Calculated properties

crystal	symmetry	system	method	remark	result
P-4m2 CdZnTe2(100) [zincblende (110)] on R-3 CaPtF6(01-12)	-	-	r2SCAN+rVV10 with HSE06 band edges	-	valence offset (film less substrate) 3.91 eV; conduction offset (film less substrate) 0.790 eV
hafnium silicide Hf3Si2	P4/mbm, No. 127	(001)-plane biaxial strain: +1%, cell clamped out of plane	GGA-PBEsol	-	density of states within about 0.2 eV of the Fermi level 0.711 states/eV per atom; energy relative to the unstrained cell 3.972 meV/atom; mean in-plane stress, positive in tension 3.534 GPa
silver bismuth titanium sulfide Ag3Bi3TiS8	R-3m, No. 166	-	r2SCAN + SOC	The undoped crystal's own electrons and holes change the coefficient by 10 μV/K or more up to 10¹⁸ per cm³ at 600 K and up to 10¹⁹ at 900 K, and the second set's often at heavier doping and lower temperature too. Those values hang on the gap, and on giving electrons and holes the same relaxation time. r2SCAN usually makes a gap too narrow. HSE06 gives these bands a gap of 0.89 eV	undoped Seebeck coefficient with scattering by density of states (300 K) 895 μV/K; undoped Seebeck coefficient with scattering by density of states (600 K) 440 μV/K; undoped Seebeck coefficient with scattering by density of states (900 K) 294 μV/K
sodium indium bromide NaInBr4	P2_12_12_1, No. 19	-	r2SCAN+rVV10	-	electron effective mass 0.47 electron masses
anticotunnite Li2S	-	(0 1 0) surface plane, 7.5 Å thin film	rSCAN	-	surface ionization energy 5.0 eV
Heusler Pd2TiSn	Fm-3m	double counting: fixed, bands: r2scan, kelvin: 600	r2SCAN+DMFT at 600 K with a fixed double counting, paramagnetic	-	paramagnet's gap by DMFT 0.0 eV; mass enhancement by DMFT 1.22; electronic heat capacity coefficient γ by DMFT, per formula unit 5.7 mJ/(mol K²); paramagnet's largest lasting local moment along one axis by DMFT 0.21 μB; largest instantaneous local moment along one axis by DMFT 1.59 μB
Fm-3m GeTe(100) covered by F-43m SiC(110)	-	-	r2SCAN+rVV10 with HSE06 band edges	-	valence offset (film less substrate) -1.43 eV; conduction offset (film less substrate) 0.51 eV
C8H4F4N2O4	C2/c, No. 15	-	r2SCAN+rVV10	-	mean Bader basin volume (C) 8.4 Å³; mean Bader basin volume (H) 5.4 Å³; mean Bader basin volume (O) 16.3 Å³; mean Bader basin volume (N) 6.6 Å³; mean Bader basin volume (F) 14.4 Å³
yttrium palladium gallium germanide Y3PdGa3Ge2	P-62m, No. 189	-	r²SCAN	-	interband ε2 (3 eV) 20; interband ε2 (5 eV) 8.7
Ca-La-Zn compound Ca2LaZn2	P4/mbm, No. 127	-	r²SCAN	-	mean Bader basin volume (Ca) 17.3 Å³; mean Bader basin volume (La) 38.6 Å³; mean Bader basin volume (Zn) 35.3 Å³
P3_121 AlPO4(10-10) on Pmc2_1 AlGaN2(100) [wurtzite (11-20)]	-	-	r2SCAN+rVV10	-	work of separation 1.10 J/m²; shortest distance across 1.85 Å; interface dipole 2.10 eV
Ag3SbSe2S2	C2, No. 5	vacant silver site, Wyckoff position 4c at (0.22, 0.34, 0.27), growth conditions giving the defect its lowest formation energy	r2SCAN+rVV10 with HSE06 band edges	-	formation energy with Fermi level in mid gap 0.52 eV
Tl3Y2AcSe6	C2/m	-	r2SCAN+rVV10	-	volume 30 Å³ per atom
tantalum tin sulfide TaSnS4	C2/m, No. 12	isolated sheet, number of layers: 5	DFT-LDA	-	computed band gap 0.0 eV
Cd0.6875Mg0.3125S/Hg0.25Mg0.75S on MgS0.5625Se0.4375(001)	-	-	HSE06 + SOC	-	electron barrier from the first layer into the second 0.096 eV; hole barrier from the first layer into the second 0.054 eV; computed first layer's gap 2.708 eV; computed second layer's gap 2.858 eV
La6CSe5	C2/m, No. 12	-	r2SCAN+rVV10	-	field gradient Vzz (C) 0.12 ×10²¹ V/m²; field gradient's asymmetry (C) 0.27